At the r2SCAN meta-GGA level, P on Si's site next to interstitial H in Si2N2O [Cmc21] (remark: some electrons of P_Si–H_i(-4) may be the host's own; P_Si–H_i(-4) may not be converged; the host may rearrange around P_Si–H_i(-4)) shows a metastable transition level above valence band (-3/-4) of 5.19 eV.